DFT results

Crystal	Symmetry	System	Method	Average volume per atom [Å³/atom]
MoCrB	Pmma	-	DFT (r2SCAN)	10.7
LiH2SI	Pmma, No. 51	-	r2SCAN+rVV10	19.5
barium neodymium sulfide BaNd2S4	Pnma, No. 62	-	r2SCAN+rVV10	26.8
lithium lanthanum phosphide Li4LaP2	R-3m, No. 166	-	DFT (r2SCAN)	17.1
protactinium tantalum oxide PaTaO5	Pbcm, No. 57	-	DFT (r2SCAN)	14.3
actinium gold scandium oxide AcAu3Sc4O12	Im-3, No. 204	-	DFT (r2SCAN)	12.2
strontium silver lead sulfide SrAg2PbS4	I-42m, No. 121	uniaxially strained by +0.75% along [100]	hybrid DFT (HSE06)	23.9
intermetallic Ba3RhZn	Pmmn, No. 59	-	r2SCAN+rVV10	37.4
CdBeGe2As4	I-42m, No. 121	-	optPBE-vdW	23.5
Na2LiUO4	I4/mmm	-	r2SCAN+U	13.0
L21 InPd2Mn	-	-	DFT (r2SCAN)	16.2
intermetallic Zn2ScPd2	C2/m, No. 12	-	MACE-MPA-0 (machine-learned potential)	16.4